Simulation summary

Task: estimate the r²SCAN result for Ca2AgTaO6 (P21/m).
Answer: density ρ 5.99 g/cm3, energy above the lowest-energy combination of other phases 62 meV per atom and E_coh 5.68 eV per atom

Task: estimate the r2SCAN+rVV10 result for monoclinic RaSeF (C2/m, no. 12).
Answer: average QTAIM atomic volume of Ra 28.7 Å^3, average QTAIM atomic volume of Se 34.2 Å^3 and average QTAIM atomic volume of F 15.0 Å^3

Q: What does r²SCAN give for Wadsley–Roth Nb9VO25?
A: The E_f is -2.86 eV per atom.

Q: What does r²SCAN give for hexagonal NdPdP (P63/mmc, no. 194)?
A: The ħΩ_p is 2.8 eV, the square root of the mean-square Fermi velocity is 0.46 ×10⁶ m/s, the logarithmic average phonon frequency ω_log is 15 meV, the Allen–Dynes root-mean-square phonon frequency ω_2 is 19 meV, the EPC constant λ × second moment of the phonon energy ⟨ω²⟩ is 96 meV² and the phonon energy at 50% of the integrated e-ph coupling strength λ is 16 meV.